With r²SCAN+rVV10, we obtain for orthorhombic Pt3Ge2(101) on top of hexagonal Sc5Si3(0001) an ideal work of separation (W_sep) of 3.59 J/m^2, a shortest distance across the interface of 2.37 Å and a contact potential difference (CPD) of 2.66 eV.
With r²SCAN+rVV10, we obtain for hexagonal VB2(10-12) on top of tetragonal Ca4As2O(001) (remark: this method failed a lab check: work of separation) an ideal work of separation (W_sep) of 1.56 J/m^2.
Calculations on hexagonal Zr(10-11) on top of hexagonal Hf(10-11), lattice match 2 with r²SCAN+rVV10 yield an ideal work of separation (W_sep) of 4.14 J/m^2, a shortest distance across the interface of 3.15 Å and a contact potential difference (CPD) of -0.0393 eV.
With r²SCAN+rVV10, we obtain for antifluorite K2S(110) on top of kesterite-type Cu2ZnSnS4(100) an ideal work of separation (W_sep) of 0.597 J/m^2, a shortest distance across the interface of 2.12 Å and an interface dipole Δ of -1.30 eV.
With r²SCAN+rVV10, we obtain for cubic BaF2(110) on top of hexagonal MoTe2(0001) an ideal work of separation (W_sep) of 0.240 J/m^2, a shortest distance across the interface of 3.45 Å and an interface dipole Δ of -0.341 eV.
With r²SCAN+rVV10, we obtain for hexagonal Zr5Ge3(0001) on top of cubic ThO2(111) (remark: this method failed a lab check: work of separation) an ideal work of separation (W_sep) of 1.36 J/m^2.
Calculations on orthorhombic perovskite SrRuO3(010) on top of hexagonal MoN(10-10) with r²SCAN+rVV10 yield an ideal work of separation (W_sep) of 3.37 J/m^2 and a shortest distance across the interface of 1.92 Å.
Calculations on P63mc AlN(10-10) on Imma SiB3(110) with r²SCAN+rVV10 yield an ideal work of separation (W_sep) of 2.28 J/m^2, a shortest distance across the interface of 1.52 Å and an interface dipole Δ of -0.848 eV.
Calculations on cubic SrF2(110) on top of palmierite-type Ba3V2O8(01-12) with r²SCAN+rVV10 yield an ideal work of separation (W_sep) of 0.912 J/m^2, a shortest distance across the interface of 2.38 Å and an interface dipole Δ of -0.514 eV.
With r²SCAN+rVV10, we obtain for tetragonal Zr3Te(110) on top of cubic BeS(110) (remark: this method failed a lab check: work of separation) an ideal work of separation (W_sep) of 2.10 J/m^2.
Calculations on F-43m GaSb(100) on Pnma LaAsTe(101) with r²SCAN+rVV10 yield an ideal work of separation (W_sep) of 0.569 J/m^2, a shortest distance across the interface of 2.84 Å and an interface dipole Δ of 0.762 eV.
Calculations on Pb(111) in contact with ZrSiO4(100) with r²SCAN+rVV10 (remark: this method failed a lab check: a work of adhesion's change between two substrates) yield a separation work of 0.450 J/m^2, a work of adhesion Wad (at most 2γ_metal) of 0.445 J/m^2 and a Young contact angle θY of 92.5 degrees.
Calculations on hexagonal WC(11-20) on top of hexagonal Cr2AlC(0001) with r²SCAN+rVV10 yield an ideal work of separation (W_sep) of 5.78 J/m^2, a shortest distance across the interface of 2.23 Å and a contact potential difference (CPD) of 0.02 eV.
With r²SCAN+rVV10, we obtain for Pm-3m RuAl(100) on P4/nmm Ta2Se(001) an ideal work of separation (W_sep) of 2.21 J/m^2, a shortest distance across the interface of 2.35 Å and a contact potential difference (CPD) of 0.67 eV.
Calculations on monoclinic Pt6Si5(001) on top of tetragonal LuVO4(100) with r²SCAN+rVV10 (remark: this method failed a lab check: work of separation) yield an ideal work of separation (W_sep) of 1.08 J/m^2.
Calculations on I4/mmm Mn3Ga(112) on P42/n Ag4SiO4(110) with r²SCAN+rVV10 (remark: this method failed a lab check: work of separation) yield an ideal work of separation (W_sep) of 2.45 J/m^2.